{"compound": "YPdTl", "space_group": "P6̄2m", "method": "r2SCAN meta-GGA", "mean Bader charge on yttrium atoms [e]": 1.70, "mean Bader charge on palladium atoms [e]": -1.16, "mean Bader charge on thallium atoms [e]": -0.54}
{"compound": "V2Ga5", "space_group": "P4/mbm", "method": "r2SCAN meta-GGA", "mean Bader charge on vanadium atoms [e]": 0.78, "mean Bader charge on gallium atoms [e]": -0.31}